Calculated properties

Compound; Symmetry; System; Theory; Result
(010) SrLaMnTaO6 surface; Pc; O-terminated, with O beneath; r²SCAN+U; O surface-atom displacement along the outward normal, referenced to the slab center -0.15 angstrom
(10-11) Y3Ag2Al7 surface; R-3m; terminated by half a layer of Y, with Al beneath; r2SCAN; Y surface-atom displacement along the outward normal, referenced to the slab center -0.41 angstrom
(001) Ti3Pt4Bi2Sb2 surface; I-42m; terminated by half a layer of TiBi2, with 2 Pt beneath; r2SCAN; "Ti surface-atom displacement along the outward normal, referenced to the slab center -0.23 angstrom; Bi surface-atom displacement along the outward normal, referenced to the slab center 0.03 angstrom"
(111) cubic Laves phase YRh2 surface; -; terminated by half a layer of Rh, with Y beneath; r2SCAN; Rh surface-atom displacement along the outward normal, referenced to the slab center -0.07 angstrom
(01-12) Ba4Mn3ScO12 surface; R-3m; BaO-terminated, with Ba beneath; r2SCAN; "Ba surface-atom displacement along the outward normal, referenced to the slab center -0.20 angstrom; O surface-atom displacement along the outward normal, referenced to the slab center -0.17 angstrom"
(10-11) MoIr3 surface; P63/mmc; MoIr-terminated, with 2 Ir beneath; r2SCAN; "Mo surface-atom displacement along the outward normal, referenced to the slab center -0.20 angstrom; Ir surface-atom displacement along the outward normal, referenced to the slab center -0.15 angstrom"
(112) ZrCuGe2 surface; P4/nmm; Ge-terminated, with Zr2Cu2Ge2 beneath; r2SCAN; Ge surface-atom displacement along the outward normal, referenced to the slab center 0.11 angstrom
(102) SrZn4Ge3 surface; P4/mmm; Zn-terminated, with Ge beneath; r2SCAN; Zn surface-atom displacement along the outward normal, referenced to the slab center -0.79 angstrom
(0001) LaSeF surface; P63/mmc; terminated by half a layer of LaF, with Se beneath; r2SCAN; "La surface-atom displacement along the outward normal, referenced to the slab center -0.42 angstrom; F surface-atom displacement along the outward normal, referenced to the slab center 0.72 angstrom"
(100) triclinic CuWO4 surface; -; terminated by half a layer of Cu, with 2 O, 2 O, W, W, 2 O, 2 O and 2 Cu beneath; r2SCAN; Cu surface-atom displacement along the outward normal, referenced to the slab center -0.87 angstrom
(001) BiScO4 surface; P2/c; terminated by half a layer of O, with half a layer of O and BiSc beneath; r2SCAN; O surface-atom displacement along the outward normal, referenced to the slab center -1.38 angstrom
(001) YIrSn surface; Pnma; Y-terminated, with Ir beneath; r2SCAN; Y surface-atom displacement along the outward normal, referenced to the slab center -0.24 angstrom
(001) Y5AlTe4 surface; I4/m; Y5AlTe4-terminated, with Y5AlTe4 beneath; r²SCAN+rVV10; "Te surface-atom displacement along the outward normal, referenced to the slab center 0.21 angstrom; Al surface-atom displacement along the outward normal, referenced to the slab center 0.12 angstrom"
(001) Ho2NiSn6 surface; Cmmm; terminated by half a layer of Ho2Sn2, with NiSn4 beneath; r2SCAN; "Ho surface-atom displacement along the outward normal, referenced to the slab center -0.30 angstrom; Sn surface-atom displacement along the outward normal, referenced to the slab center -0.11 angstrom"
(010) Sb2S3 surface; P-1; S-terminated, with S and Sb beneath; r²SCAN+rVV10; S surface-atom displacement along the outward normal, referenced to the slab center 0.45 angstrom
(110) Ag2InSnS4 surface; Pmn21; Sn-terminated, with S beneath; r²SCAN+rVV10; Sn surface-atom displacement along the outward normal, referenced to the slab center 0.21 angstrom
Fe2O2(TeO3); P21/c; (10-1) surface, O-terminated, with O and Fe beneath; r²SCAN+U; O surface-atom displacement along the outward normal, referenced to the slab center -0.24 angstrom
(001) ScGa surface; Cmcm; ScGa-terminated, with ScGa beneath; r2SCAN; "Sc surface-atom displacement along the outward normal, referenced to the slab center -0.12 angstrom; Ga surface-atom displacement along the outward normal, referenced to the slab center -0.01 angstrom"
Ag3VSe2S2; Cmm2; (010) surface, ending in half a plane of Ag over S; r²SCAN+rVV10; Ag surface-atom displacement along the outward normal, referenced to the slab center -3.87 angstrom
Sb; Pm-3m; (100) surface, ending in Sb over Sb; r²SCAN+rVV10; Sb surface-atom displacement along the outward normal, referenced to the slab center -0.06 angstrom
(100) β-Ta3Ge surface; -; Ta-terminated, with Ge and Ta beneath; r2SCAN; Ta surface-atom displacement along the outward normal, referenced to the slab center -0.35 angstrom
BaZn2Al2; I4/mmm; (101) surface, ending in half a plane of Ba over Al; r2SCAN; Ba surface-atom displacement along the outward normal, referenced to the slab center 0.02 angstrom
Li3NdBi2; P-3m1; (01-11) surface, ending in half a plane of Li over Li and Bi; r2SCAN; Li surface-atom displacement along the outward normal, referenced to the slab center -0.52 angstrom
(001) TeSe surface; I4/mmm; Se-terminated, with Te beneath; r²SCAN+rVV10; Se surface-atom displacement along the outward normal, referenced to the slab center -0.07 angstrom
CuMg9O10; C2/m; (30-1) surface, ending in CuMg9O10 over CuMg9O10; r2SCAN; "Mg surface-atom displacement along the outward normal, referenced to the slab center -0.01 angstrom; Cu surface-atom displacement along the outward normal, referenced to the slab center 0.14 angstrom"
K2GeAs2; Ibam; (010) surface, ending in K over As; r²SCAN+rVV10; K surface-atom displacement along the outward normal, referenced to the slab center -0.01 angstrom
(103) HfNi2Si2 surface; I4/mmm; Ni-terminated, with Si beneath; r2SCAN; Ni surface-atom displacement along the outward normal, referenced to the slab center -0.28 angstrom
(100) SrCoGa4 surface; Pmma; terminated by half a layer of Ga, with Ga and SrCoGa beneath; r2SCAN; Ga surface-atom displacement along the outward normal, referenced to the slab center -0.10 angstrom